Calculated properties

NaLaSn2O6 [No. 225]; r2SCAN meta-GGA; cell volume V 522.5 Å³; number of atoms in the cell 40; volume per atom 13.06 Å³